First-principles data

orthorhombic Ag2BiMnS4 [Pmn21] / r2SCAN meta-GGA / net magnetic moment: 4.0 μB/formula unit
orthorhombic Mn2Cd2N [Cmmm] / DFT (PBEsol) / net moment: 0.00 μB/formula unit
BaSrVO4 [Pna21] / r2SCAN meta-GGA (remark: another spin order may be lower) / magnetic moment: 1.00 μB per formula unit
orthorhombic LuNiGa2 [Cmcm] / r2SCAN meta-GGA / total magnetization: 0.00 μB per formula unit
Sr2Mn6O13 [C2/m] / PBE+U (remark: another spin order may be lower) / magnetic moment: 19.99 μB/formula unit
orthorhombic Sn3VS8 [Pmm2] / DFT-LDA / magnetic moment: 0.00 μB/formula unit
HPO3 [P21] / r²SCAN+D4 / total magnetization: 0.00 μB per formula unit
tetragonal Fe2B / r2SCAN meta-GGA / magnetic moment: 4.67 μB per formula unit
K2ZrO3 [Cmcm] / r2SCAN meta-GGA / magnetic moment: 0.00 μB/formula unit
tetragonal YNbF8 [P42/mmc] / DFT (PBE) / magnetic moment: 0.00 μB per formula unit
orthorhombic LuOCl [Pmmn] / optB86b-vdW / net moment per formula unit: 0.00 μB
CsSO2F [Pnma] / HSE06 hybrid DFT / total spin moment: 0.00 μB/formula unit